Computed values

* CrRhPt2 (P4/mmm): DFT (r2SCAN) (remark: the magnetic order is undecided) net magnetic moment 2.38 μB/formula unit
* BaF8K2U (I-4m2, no. 119): r²SCAN+U net magnetic moment 2.00 μB/formula unit
* Cl6K2Ru (P-3m1, no. 164): GAM (remark: another spin order may be lower) net magnetic moment 2.00 μB/formula unit
* monoclinic O3V2: r²SCAN+U+rVV10 (remark: the magnetic order is undecided) net magnetic moment 0.00 μB/formula unit
* IrV (Cmmm, no. 65): DFT (r2SCAN) net magnetic moment 0.00 μB/formula unit
* As4Co3Sn3 (P21/c, no. 14): r²SCAN+rVV10 net magnetic moment 0.69 μB/formula unit
* MoNbO7Sc (R3, no. 146): DFT (r2SCAN) net magnetic moment 0.00 μB/formula unit
* H3NaPtSr (P63/mmc, no. 194): hybrid DFT (HSE06) net magnetic moment 0.00 μB/formula unit
* Ag8Pd4Sr (I4/mmm, no. 139): DFT (r2SCAN) net magnetic moment 0.00 μB/formula unit
* MoO8W2Y (P2/c, no. 13): r²SCAN+U net magnetic moment 0.00 μB/formula unit
* C4Hf3Mo (Cmmm, no. 65): DFT (r2SCAN) net magnetic moment 0.00 μB/formula unit
* Co3NiSiPb (P3m1): r²SCAN+rVV10 (remark: another spin order may be lower) net magnetic moment 3.68 μB/formula unit
* CoRuY2 (Fm-3m, no. 225): DFT (r2SCAN) net magnetic moment 0.00 μB/formula unit
* InMn8Nb3 (Cm, no. 8): DFT (r2SCAN) net magnetic moment 0.00 μB/formula unit
* MnPdTe2 (P-3m1, no. 164): DFT (PBEsol) net magnetic moment 3.49 μB/formula unit
* GeNiO5Pt (Pnnm, no. 58): r²SCAN+U net magnetic moment 0.00 μB/formula unit
* La3LiO12Sb2SrZn (P21, no. 4): DFT (r2SCAN) net magnetic moment 0.00 μB/formula unit
* Cu2HgSSe3Si (Pmn21, no. 31): r²SCAN+rVV10 net magnetic moment 0.00 μB/formula unit
* Al2Mn3Si (Cmmm, no. 65): r²SCAN+rVV10 (remark: another spin order may be lower) net magnetic moment 7.44 μB/formula unit
* wurtz-stannite Cu2MgS4Si: HSE06+D3 net magnetic moment 0.00 μB/formula unit
* F6KMnV (Imma, no. 74): DFT (r2SCAN) net magnetic moment 0.00 μB/formula unit
* Eu2LaO6Ta (C2/m, no. 12): DFT (r2SCAN) net magnetic moment 14.0 μB/formula unit
* Ga3O6Sc (R3, no. 146): DFT (r2SCAN) net magnetic moment 0.00 μB/formula unit
* BaTiN2 (P4/nmm): DFT (r2SCAN) net magnetic moment 0.00 μB/formula unit